Calculated properties

brownmillerite-type Ca<sub>2</sub>Co<sub>2</sub>O<sub>5</sub> (space group Pnma) by r²SCAN+U+rVV10 => density ρ 4.36 g/cm^3, total DOS at the Fermi energy 0.09 per eV per atom
Cu<sub>5</sub>Ge<sub>5</sub>Si<sub>2</sub> (space group P-3m1), NSP calculation by DFT (r2SCAN) => density ρ 5.96 g/cm^3, atomization energy per atom 4.00 eV per atom, total DOS at the Fermi energy 0.167 per eV per atom
amorphous Te<sub>71</sub>Ag<sub>18</sub>Se<sub>11</sub> by r²SCAN+rVV10 (remark: a learned potential made the glass) => density ρ 6.345 g/cm^3, Young's modulus (Y) 27.367 GPa, mean coordination number ⟨r⟩ 3.363, mean nearest-neighbour bond distance 2.846 angstrom, ΔE<sub>form</sub> 0.068 eV per atom
PbZn<sub>2</sub>Re<sub>2</sub>TeO<sub>14</sub> (space group P-31c) by r²SCAN+rVV10 => density ρ 6.36 g/cm^3, E<sub>hull</sub> (compound itself excluded from the hull) 76 meV per atom, atomization energy per atom 4.71 eV per atom
CuZnF<sub>6</sub> (space group R-3) by DFT (r2SCAN) => density ρ 4.34 g/cm^3
In (space group Cmcm) by r²SCAN+rVV10 => density ρ 7.26 g/cm^3, E<sub>hull</sub> (compound itself excluded from the hull) -10 meV per atom, atomization energy per atom 2.66 eV per atom, total DOS at the Fermi energy 0.37 per eV per atom [expt.: In (I4/mmm): cohesive energy 2.49 eV per atom (heat of sublimation); In (phase not stated): density 7.28 g/cm³ (4.2 K)]
Au8SF6 (space group R-3) by DFT (r2SCAN) => density ρ 11.75 g/cm^3, a-axis lattice constant 9.247 angstrom, mean first-shell distance ⟨R⟩ for the Au site 2.437 angstrom
amorphous S<sub>80</sub>As<sub>12</sub>Ge<sub>8</sub> by r²SCAN+rVV10 (remark: a learned potential made the glass) => density ρ 2.50 g/cm^3
Y2NiCuC2 (space group I4/mmm) by DFT (PBEsol) => density ρ 5.92 g/cm^3, E<sub>hull</sub> (compound itself excluded from the hull) 167 meV per atom, total DOS at the Fermi energy 0.68 per eV per atom
TiSnO<sub>4</sub> (space group P-42<sub>1</sub>m) by DFT (r2SCAN) => density ρ 5.67 g/cm^3, E<sub>hull</sub> (compound itself excluded from the hull) 43 meV per atom, atomization energy per atom 5.77 eV per atom
LaPt4Ga (space group Cmmm) by DFT (r2SCAN) => density ρ 14.89 g/cm^3, E<sub>hull</sub> (compound itself excluded from the hull) -38 meV per atom, atomization energy per atom 5.90 eV per atom, total DOS at the Fermi energy 0.27 per eV per atom
CsTaF<sub>6</sub> (space group R-3) by r²SCAN+rVV10 => density ρ 5.16 g/cm^3, E<sub>hull</sub> (compound itself excluded from the hull) -63 meV per atom, atomization energy per atom 5.33 eV per atom
InSbS3 (space group C2/m) by r²SCAN+rVV10 => density ρ 4.53 g/cm^3
CaRhF<sub>5</sub> (space group C2/c) by DFT (r2SCAN) => density ρ 3.82 g/cm^3
Li<sub>2</sub>BaS<sub>2</sub> (space group P-3m1) by DFT (r2SCAN) => density ρ 3.14 g/cm^3, E<sub>hull</sub> (compound itself excluded from the hull) 52 meV per atom, atomization energy per atom 4.05 eV per atom
Ca<sub>3</sub>AsN (space group Pnma) by r²SCAN+rVV10 => density ρ 3.29 g/cm^3, E<sub>hull</sub> (compound itself excluded from the hull) -139 meV per atom, atomization energy per atom 4.23 eV per atom